With r²SCAN, we obtain for Hf3GeN in Cmcm a volume of the unit cell (Z = 4) of 322.4 Å³.
Calculations on cubic iron aluminum silicide Fe₂Al₃Si in Fd3̄m with r²SCAN yield a volume of the unit cell of 1235 Å³ and a number of formula units Z of 16.
Calculations on orthorhombic O₂Se in Pmc2₁ with PBE+D3 yield a volume of the unit cell of 184.4 Å³ and a number of atoms in the cell of 12.
With HSE06+D3(BJ), we obtain for hexagonal Nb₂Se₃Te in P6̄m2 a volume of the unit cell of 256.5 Å³ and a number of formula units Z of 2.
With r2SCAN+rVV10, we obtain for tetragonal titanium ruthenium nickel antimonide Ti₂RuNiSb₂ in I4̄2d a volume of the unit cell (Z = 4) of 431.0 Å³.
With MACE-MPA-0 (machine-learned potential), we obtain for tetragonal Mg-Cd-Ta-Pd compound MgCd₃Ta₂Pd₁₈ in I4mm a volume of the unit cell (48 atoms) of 773.2 Å³.
With r²SCAN, we obtain for hexagonal barium manganese oxide BaMn₄O₇ in P6₃/m (remark: not the ground state) a volume of the unit cell of 317.5 Å³ and a number of formula units Z of 2.
Calculations on monoclinic I₄SSeSr₄ in C2/m with PET-OMAD-S+D3(BJ) (machine-learned potential) yield a volume of the unit cell (Z = 2) of 688.3 Å³.